Calculated properties

CrHgO6Pb2 [P-1] was studied in DFT-HSE06, where its calculated E_g (direct) equals 2.90 eV.
Bi2O12Si3Sm2 [I2_13] was studied in DFT-HSE06 (remark: 4f levels left out), where its calculated energy band gap equals 5.70 eV.
zincblende SeZn (+2.4% biaxial strain in the (001) plane, other dimensions held) was studied in HSE06@PBE, where its calculated energy band gap equals 2.08 eV. Experimentally, unstrained SeZn (F-43m) has a band gap of 2.71 eV (298 K).
BaAl2O4 [Cm] was studied in DFT-PBEsol, where its ΔH_f equals -3.02 eV/atom. When BaAl2O4 (P63) is measured, the formation enthalpy is -2326 kJ/mol.